Computed values

Within PBEsol, TaV3Pd4 in Amm2 is found to have a conventional cell volume (16 atoms) of 230.7 Å³.
LuCo3 in R-3m was studied in revPBE+D3, where its conventional cell volume (hexagonal axes, Z = 9) equals 486.4 Å³.
Within optB88-vdW, Sr2Rh in Fm-3m is found to have a conventional cell volume of 365.8 Å³ and a number of atoms in the cell of 12.
Within HSE06, CdHgZn2Te4 in I-4 is found to have a conventional cell volume of 511.7 Å³, a number of formula units Z of 2 and a volume per atom of 31.98 Å³.
Within PBE+U, Gd2Ru3Ga9 in Cmcm is found to have a conventional cell volume of 963.2 Å³ and a number of formula units Z of 4.
Within r2SCAN, RbAu2PSe4 in I222 is found to have a conventional cell volume (16 atoms) of 475.0 Å³.
BaAlSi in P-6m2 was studied in vdW-DF2, where its conventional cell volume (Z = 1) equals 89.08 Å³ and its volume per atom equals 29.69 Å³.
Co4Rh5Zn in P4/mmm was studied in PBEsol, where its conventional cell volume (10 atoms) equals 123.1 Å³.
PbB2F8 in P-3m1 was studied in rev-vdW-DF2, where its conventional cell volume (Z = 1) equals 145.2 Å³ and its volume per atom equals 13.20 Å³.
FeNiAl2 in P4/mmm was studied in r2SCAN, where its conventional cell volume equals 47.56 Å³, its number of atoms in the cell equals 4 and its volume per atom equals 11.89 Å³.
Within r2SCAN, Nd4InSbS9 in P4_32_12 is found to have a conventional cell volume (120 atoms) of 2921 Å³.
ZnReF6 in P4/m was studied in r2SCAN, where its conventional cell volume equals 119.2 Å³, its number of atoms in the cell equals 8 and its volume per atom equals 14.90 Å³.
Within HSE06, CsPbP in R3m is found to have a conventional cell volume (hexagonal axes, 9 atoms) of 322.7 Å³.
Within PBEsol, Zr2SiN4 in Fd-3m is found to have a conventional cell volume (56 atoms) of 654.8 Å³.
Within PBEsol, CuBr3 in R-3m is found to have a conventional cell volume (hexagonal axes, 12 atoms) of 303.9 Å³ and a volume per atom of 25.33 Å³.
Within MACE-MPA-0 (machine-learned potential), Mn3Fe2Pt in P3m1 (remark: not the ground state) is found to have a conventional cell volume (6 atoms) of 74.13 Å³ and a volume per atom of 12.35 Å³.
Within PBE, AlB2-type titanium diboride is found to have a conventional cell volume (Z = 1) of 25.68 Å³.
SnBiTe3 in R-3 was studied in HSE06+D3(BJ), where its conventional cell volume (hexagonal axes) equals 988.9 Å³ and its number of atoms in the cell equals 30.
Within WC, Pt2Cu3 in P-3m1 is found to have a conventional cell volume of 74.81 Å³ and a number of formula units Z of 1.
Within PET-MAD-S 1.6 (machine-learned potential), ordered Cd0.4Hg0.4Zn0.2Se in I-4m2 is found to have a conventional cell volume of 557.8 Å³ and a number of atoms in the cell of 20.
Within r2SCAN, ordered Ba0.5Ca0.5MgAg2 in R-3m is found to have a conventional cell volume (hexagonal axes) of 622.8 Å³, a number of atoms in the cell of 24 and a volume per atom of 25.95 Å³.
CoNi2IrAl4 in R-3m was studied in r2SCAN, where its conventional cell volume (hexagonal axes) equals 295.0 Å³ and its number of atoms in the cell equals 24.
Fe8Co2Ga in C2/m was studied in r2SCAN, where its conventional cell volume equals 258.9 Å³ and its number of atoms in the cell equals 22.
alpha-NbPd3 was studied in PBE, where its conventional cell volume equals 125.0 Å³ and its number of atoms in the cell equals 8.
ordered MnS0.5Se0.5 in P4mm was studied in LDA, where its conventional cell volume (4 atoms) equals 66.09 Å³.
Within PBEsol, Fe7Ga in I4/mmm is found to have a conventional cell volume (16 atoms) of 180.1 Å³.
Within r2SCAN, MgSn2F6 in P2_1/c is found to have a conventional cell volume of 293.6 Å³ and a number of atoms in the cell of 18.
ordered GaP0.4As0.4Sb0.2 in Cm was studied in PET-OMAD-S (machine-learned potential), where its conventional cell volume equals 451.9 Å³ and its number of atoms in the cell equals 20.
Cd2PbGeAs4 in I-4 was studied in WC, where its conventional cell volume equals 443.5 Å³ and its number of atoms in the cell equals 16.
Within PBEsol, Sc2AlHg in Fm-3m is found to have a conventional cell volume (Z = 4) of 321.3 Å³ and a volume per atom of 20.08 Å³.
vanadium antimonate (VSbO4) in P-42_1m was studied in r2SCAN, where its conventional cell volume equals 131.9 Å³, its number of formula units Z equals 2 and its volume per atom equals 10.99 Å³.
Within r2SCAN+rVV10, Ga2SiTe in P-4m2 is found to have a conventional cell volume of 101.8 Å³ and a number of formula units Z of 1.